With PET-MAD-S 1.6 (machine-learned potential), we obtain for Cs2YAgF6 (Fm-3m) a conventional cell volume of 788.7 Å³ and a number of atoms in the cell of 40.
With vdW-DF, we obtain for Zn$_2$SiO$_4$ (I$\bar{4}$2m) a conventional cell volume (14 atoms) of 182.3 Å³.
With PBE+U, we obtain for EuPt4Tl2In2 (P63/mmc) a conventional cell volume of 398.5 Å³, a number of atoms in the cell of 18 and a volume per atom of 22.14 Å³.
With PBEsol, we obtain for Y$_2$AuCd (Fm$\bar{3}$m) a conventional cell volume (Z = 4) of 376.8 Å³.
With r²SCAN, we obtain for Ti$_3$CO$_2$ (Fddd) a conventional cell volume of 953.3 Å³ and a number of formula units Z of 16.
Calculations on La$_3$YCr$_4$O$_{16}$ (P1) with r2SCAN+U yield a conventional cell volume (24 atoms) of 348.5 Å³ and a volume per atom of 14.52 Å³.
With PBEsol, we obtain for Mn$_6$ZnSnC$_2$ (P4/mmm) a conventional cell volume (10 atoms) of 110.6 Å³.
Calculations on B$_3$P$_2$Sb (P3m1) with HISS yield a conventional cell volume (Z = 2) of 161.5 Å³ and a volume per atom of 13.46 Å³.
With SevenNet-0 (machine-learned potential), we obtain for ordered Ta$_{0.2}$Nb$_{0.8}$Ru (C2/m) a conventional cell volume (20 atoms) of 324.2 Å³.
With rigid-ion Morse (force field), we obtain for SrMgO2 (R-3m) a conventional cell volume (hexagonal axes, Z = 3) of 155.4 Å³ and a volume per atom of 12.95 Å³.
With r²SCAN, we obtain for Al5(SH)S7 (P1) a conventional cell volume (14 atoms) of 314.7 Å³ and a volume per atom of 22.48 Å³.
Calculations on SnGe4C (I-4m2) with WC yield a conventional cell volume of 246.5 Å³ and a number of atoms in the cell of 12.
With PBEsol, we obtain for hexagonal Mg$_2$Ni (P6$_2$22) a conventional cell volume (18 atoms) of 299.2 Å³.
Calculations on quaternary Heusler MnCoNiSn with r²SCAN yield a conventional cell volume (Z = 4) of 220.0 Å³.
Calculations on inverse Heusler Fe2CoSi (F-43m) with PBEsol yield a conventional cell volume of 169.4 Å³ and a number of atoms in the cell of 16.
With EAM (force field), we obtain for Fe$_7$Ni (Im$\bar{3}$m) a conventional cell volume (Z = 2) of 187.3 Å³.
Calculations on CsRhPd$_3$Te$_2$ (Amm2) with r²SCAN yield a conventional cell volume of 347.8 Å³ and a number of formula units Z of 2.
With r2SCAN+rVV10, we obtain for ordered Ge$_{0.25}$Si$_{0.75}$ (P$\bar{4}$m2) a conventional cell volume of 82.40 Å³ and a number of atoms in the cell of 4.
Calculations on HfPtSe2Te2 (Cm) with rVV10 yield a conventional cell volume (Z = 2) of 319.7 Å³.
Calculations on Mg$_3$YCu$_3$ (P6$_3$/m) with r²SCAN yield a conventional cell volume (Z = 2) of 258.7 Å³.
With PBE, we obtain for ScCrC2 (Cmcm) a conventional cell volume (Z = 4) of 165.6 Å³.
With PBEsol, we obtain for LiBa$_2$CuSb$_2$ (P$\bar{6}$m2) a conventional cell volume of 175.1 Å³, a number of atoms in the cell of 6 and a volume per atom of 29.18 Å³.
Calculations on L12 SnPt3 (Pm-3m) with r²SCAN yield a conventional cell volume of 65.43 Å³, a number of atoms in the cell of 4 and a volume per atom of 16.36 Å³.
With LDA, we obtain for Mn$_6$NiBi$_2$ (P$\bar{6}$2m) (remark: doubtful: it relaxed to a cell whose proportions differ from the given one's by over 8%) a conventional cell volume of 136.0 Å³ and a number of formula units Z of 1.
Calculations on Lu2ZrO5 (Pnma) with r²SCAN yield a conventional cell volume (32 atoms) of 420.2 Å³.
Calculations on BaBi$_2$S$_4$ (R$\bar{3}$m) with vdW-DF3-opt1 yield a conventional cell volume (hexagonal axes) of 572.5 Å³ and a number of atoms in the cell of 21.
With MACE-MPA-0 (machine-learned potential), we obtain for beta-pyrochlore CsOs$_2$O$_6$ a conventional cell volume of 1089 Å³, a number of formula units Z of 8 and a volume per atom of 15.12 Å³.
With optB88-vdW, we obtain for CuPO2 (I-42d) a conventional cell volume of 193.0 Å³ and a number of formula units Z of 4.
With r²SCAN, we obtain for Ca2Mg2In2N (I41/amd) a conventional cell volume of 600.3 Å³, a number of atoms in the cell of 28 and a volume per atom of 21.44 Å³.
With optB88-vdW, we obtain for AuGaO$_2$ (P6$_3$/mmc) a conventional cell volume (8 atoms) of 99.19 Å³.
Calculations on CsSc2P2 (I4/mmm) with PBEsol yield a conventional cell volume of 294.3 Å³ and a number of atoms in the cell of 10.
Calculations on Hf$_3$NbMn$_4$ (Pmmm) with MACE-MPA-0 (machine-learned potential) yield a conventional cell volume of 123.9 Å³ and a number of atoms in the cell of 8.